Calculated properties

compound  symmetry  case  theory  remark  result  experiment
Na2CrOCl5  Cm  -  HSE06  -  lowest optical phonon frequency at Γ (imaginary shown as negative) 17.36 cm⁻¹  -
In₆Sb₃Te₂Se  C2/m  -  HSE06  -  lowest optical phonon frequency at Γ (imaginary shown as negative) -32.38 cm⁻¹  -
Ta5Pd  P4/mmm  -  PET-OMat-S (machine-learned potential)  -  lowest optical phonon frequency at Γ (imaginary shown as negative) 67.14 cm⁻¹  -
Ta₂Au  Fmmm  constrained to the Ta₂Pd lattice  PBEsol  -  lowest optical phonon frequency at Γ (imaginary shown as negative) 79.78 cm⁻¹  -
CaIn2Ga2  P-3m1  -  PBEsol  -  lowest optical phonon frequency at Γ (imaginary shown as negative) 29.20 cm⁻¹  -
Ta₄W  R3̄m  -3% strain applied along the [112̄0] axis  r²SCAN  -  lowest optical phonon frequency at Γ (imaginary shown as negative) 128.1 cm⁻¹  -
C₂₈H₂₂O₂S₄  P2₁/c  pressurized to 3 GPa  rVV10  -  lowest optical phonon frequency at Γ (imaginary shown as negative) 12.91 cm⁻¹  -
SrCaNI  R3̄m  -  LDA  -  lowest optical phonon frequency at Γ (imaginary shown as negative) 52.66 cm⁻¹  -
BeMgCd₂Te₄  P4̄2m  +0.8% equibiaxial strain in (001)  PBEsol  -  lowest optical phonon frequency at Γ (imaginary shown as negative) 36.71 cm⁻¹; one-third of the trace of the high-frequency dielectric tensor 7.698; polarization-averaged long-wavelength refractive index 2.775; optical birefringence (extraordinary minus ordinary) 0.002  -
Pb4ZnSe2Te3  R3m  -  r²SCAN  -  lowest optical phonon frequency at Γ (imaginary shown as negative) -27.32 cm⁻¹  -
GaSF  R3m  pressurized to 6 GPa  CHGNet 0.3.0+D3(BJ) (machine-learned potential)  -  lowest optical phonon frequency at Γ (imaginary shown as negative) 139.4 cm⁻¹  -
baddeleyite titania  -  -  PBEsol  -  lowest optical phonon frequency at Γ (imaginary shown as negative) 137.4 cm⁻¹; one-third of the trace of the high-frequency dielectric tensor 7.642; polarization-averaged long-wavelength refractive index 2.764  TiO2 (phase not stated): refractive index 2.5 (powder); TiO2 (rutile, P42/mnm): electronic permittivity 7.37 (weighted mean over directions)
thallium(I) hexafluorophosphate  R3̄m  (0001) biaxial strain, ε_∥ = +1.6%, ε_⊥ = 0  r²SCAN  -  lowest optical phonon frequency at Γ (imaginary shown as negative) -26.53 cm⁻¹; one-third of the trace of the high-frequency dielectric tensor 2.180; polarization-averaged long-wavelength refractive index 1.477  -
ScAgO₂  P6₃/mmc  pressurized to 16 GPa  PET-OMAD-S (machine-learned potential)  -  lowest optical phonon frequency at Γ (imaginary shown as negative) -40.89 cm⁻¹  -
Ca4Bi2O  I4/mmm  -  r²SCAN  -  lowest optical phonon frequency at Γ (imaginary shown as negative) 54.73 cm⁻¹  -
magnesium dititanate  Cmcm  -  PBEsol  -  lowest optical phonon frequency at Γ (imaginary shown as negative) 85.77 cm⁻¹; one-third of the trace of the high-frequency dielectric tensor 3.776; polarization-averaged long-wavelength refractive index 1.943  refractive index 2.23 (at 589 nm, greatest principal value)
TaRuGe  P6̄m2  -  PBEsol  -  lowest optical phonon frequency at Γ (imaginary shown as negative) 116.4 cm⁻¹  -
Ba₂ScTaO₆  I4/mmm  constrained to the Ba₂YTaO₆ lattice  PET-MAD-S 1.6 (machine-learned potential)  -  lowest optical phonon frequency at Γ (imaginary shown as negative) 73.84 cm⁻¹  -
Pb₃SnO₆  R3̄  -  r²SCAN  -  lowest optical phonon frequency at Γ (imaginary shown as negative) 65.13 cm⁻¹  -
Sc₃In₃HfSe₈  R3̄m  -  r²SCAN  -  lowest optical phonon frequency at Γ (imaginary shown as negative) 22.23 cm⁻¹  -
CdHg₂Te₃  P3m1  -  r²SCAN  -  lowest optical phonon frequency at Γ (imaginary shown as negative) 19.04 cm⁻¹; isotropic average of the lattice thermal conductivity tensor at room temperature 1.264 W/(m·K); lattice thermal conductivity perpendicular to the c axis at room temperature 1.276 W/(m·K); κ_ph ∥ c at room temperature 1.239 W/(m·K); average lattice thermal conductivity of the isotopically pure crystal at room temperature 1.268 W/(m·K)  -
ordered AlAs₀.₅Sb₀.₅  P3m1  -2.4% equibiaxial strain in (101̄0)  PBEsol  -  lowest optical phonon frequency at Γ (imaginary shown as negative) 41.14 cm⁻¹; isotropic average of the lattice thermal conductivity tensor at room temperature 21.67 W/(m·K); lattice thermal conductivity perpendicular to the c axis at room temperature 24.82 W/(m·K); average lattice thermal conductivity of the isotopically pure crystal at room temperature 21.90 W/(m·K)  -
V₃HfCN₃  I4mm  -  PBEsol  -  lowest optical phonon frequency at Γ (imaginary shown as negative) 155.6 cm⁻¹  -
Y₄FeRuNi₂  I4/mmm  -2.25% equibiaxial strain in (110)  r²SCAN  -  lowest optical phonon frequency at Γ (imaginary shown as negative) 86.30 cm⁻¹  -
Fr₂AgAsCl₆  Fm3̄m  -  PET-MAD-S 1.6+D3(BJ) (machine-learned potential)  -  lowest optical phonon frequency at Γ (imaginary shown as negative) 44.92 cm⁻¹  -
Mg₂PdIn  P4/mmm  -  PBEsol  -  lowest optical phonon frequency at Γ (imaginary shown as negative) 70.16 cm⁻¹  -
CoPd₃  I4/mmm  -  PET-OMat-S (machine-learned potential)  -  lowest optical phonon frequency at Γ (imaginary shown as negative) 132.6 cm⁻¹  -
W2IrNi  Pmm2  -  SOGGA11  doubtful: differences from other cells or methods may come from unequal k-meshes, smearings or other settings  lowest optical phonon frequency at Γ (imaginary shown as negative) 86.48 cm⁻¹  -
Pd₂Al  I4/mmm  -  PBEsol  -  lowest optical phonon frequency at Γ (imaginary shown as negative) 120.3 cm⁻¹; ρ_ph(300 K) in the ab plane 5.274 μΩ·cm; ρ_c (phonon-limited, 300 K) 5.159 μΩ·cm; λ_ep 0.200; electronic mean free path at room temperature 20.41 nm  -
Hf₃Sn  P6₃/mmc  -  HSE06  -  lowest optical phonon frequency at Γ (imaginary shown as negative) 44.28 cm⁻¹  -
Sc₂In₂YN₅  R3m  -  PET-OMat-S (machine-learned potential)  -  lowest optical phonon frequency at Γ (imaginary shown as negative) 75.82 cm⁻¹  -
NaRhSe₂  R3̄m  -  MACE-MPA-0 (machine-learned potential)  -  lowest optical phonon frequency at Γ (imaginary shown as negative) 105.7 cm⁻¹  -